Calculated properties

r²SCAN+U+rVV10 shifted to the HSE06 gap gives CoCl2·H2O (Pna21) a photon energy at which the direct absorption coefficient reaches 1 μm⁻¹ of 4.68 eV, a calculated absorption threshold measured from the band-gap energy of 0.38 eV, a photon energy at which the direct absorption coefficient reaches 10 μm⁻¹ of 5.53 eV, an α$_{dir}$(589 nm) of 0.00 per μm and a theoretical maximum power conversion efficiency of a 0.5 μm thick solar cell from direct absorption of 0.0 %.